First-principles data

| formula | space group | case | functional | result |
|---|---|---|---|---|
| Ag2 Ga1 In1 Se4 | I-4, tetragonal | hole carriers | HSE06+SOC | S (600 K, doping 1e+18 cm⁻³) 595 μV K⁻¹; S (600 K, doping 1e+19 cm⁻³) 399 μV K⁻¹; S (600 K, doping 1e+20 cm⁻³) 223 μV K⁻¹; S (600 K, doping 1e+21 cm⁻³) 97 μV K⁻¹ |
| Cu3 Mg1 Sc1 Se4 | P-43m, cubic | - | hybrid DFT (HSE06) | computed electronic band gap 2.42 eV |